DFT results

compound; symmetry; theory; result
monoclinic Al2BeSiP4; Pc, monoclinic; DFT (r2SCAN); "unit cell volume 297.3 Å³; number of atoms in the cell 16"
hexagonal GdIr2Pt3 intermetallic; P6/mmm, hexagonal; DFT (r2SCAN); cell volume V (6 atoms) 106.6 Å³
SiZr3O8; P-4m2; DFT (PBE); "unit cell volume 132.5 Å³; number of atoms in the cell 12; volume per atom 11.04 Å³"
orthorhombic Mg3HfPt4 intermetallic; Pmma, orthorhombic; DFT (r2SCAN); unit cell volume (Z = 2) 259.8 Å³
tetragonal tin sulfide SnS2; I-42d, tetragonal; DFT (PBE); "cell volume 368.4 Å³; number of formula units Z 4"
cubic barium tin oxide Ba3SnO5; P-43m, cubic; rigid-ion Morse (force field); unit cell volume (9 atoms) 195.3 Å³
monoclinic cesium iridium oxide Cs4IrO4; C2/m, monoclinic; MACE-MPA-0 (machine-learned potential); volume of the conventional unit cell (18 atoms) 470.7 Å³
Hg4Ti2Te3S; P-3m1; DFT (r2SCAN); "unit cell volume 1062 Å³; number of formula units Z 4"
Ti8C3N4; P4332; r2SCAN+rVV10; "cell volume V 624.0 Å³; number of formula units Z 4"
LuZr2Pt2; P42/mnm; DFT (r2SCAN); conventional cell volume (Z = 4) 408.4 Å³
tetragonal CuYOSe; P4/nmm, tetragonal; r2SCAN+rVV10; unit cell volume (8 atoms) 129.0 Å³
Hf4Ir3Au; Pm; BEEF-vdW; "conventional cell volume (8 atoms) 149.5 Å³; volume per atom 18.69 Å³"
In2Ga2Al2N3AsP2; P1; DFT (r2SCAN); "unit-cell volume 204.0 Å³; number of atoms in the cell 12"
tetragonal CrFe2Pt intermetallic; P4/mmm, tetragonal; DFT (r2SCAN); "volume of the conventional unit cell 52.64 Å³; number of formula units Z 1; volume per atom 13.16 Å³"
Cs4HgNi3F12; Cmmm; PBE+U; "conventional cell volume 660.0 Å³; number of formula units Z 2; volume per atom 16.50 Å³"
MnCr5O16; P21/c; DFT (r2SCAN); "unit-cell volume 600.2 Å³; number of atoms in the cell 44"
cubic Ca3NSb; Pm-3m, cubic; WC; "conventional cell volume 111.4 Å³; number of atoms in the cell 5; volume per atom 22.29 Å³"
tetragonal chromium oxide CrO2; I-42d, tetragonal; r2SCAN+U; "unit cell volume 201.0 Å³; number of atoms in the cell 12; volume per atom 16.75 Å³"
cubic manganese zinc gallium nitride Mn6ZnGaN2; Fm-3m, cubic; DFT (LDA); "conventional cell volume 401.7 Å³; number of formula units Z 4; volume per atom 10.04 Å³"
tetragonal barium osmium silicide BaOsSi; P4/nmm, tetragonal; vdW-DF3-opt2; "conventional cell volume 151.4 Å³; number of formula units Z 2"
monoclinic GeSi5; C2/m, monoclinic; GFN1-xTB (tight binding); "cell volume 536.7 Å³; number of formula units Z 4"
orthorhombic MnGa intermetallic; Cmcm, orthorhombic; DFT (PBEsol); "cell volume 104.9 Å³; number of atoms in the cell 8"
SrIrSn3; I4mm; DFT (PBE); "conventional cell volume 264.4 Å³; number of formula units Z 2"
AgAuHgSiSeTe3; P1; PET-OMAD-S (machine-learned potential); "unit cell volume 227.8 Å³; number of formula units Z 1"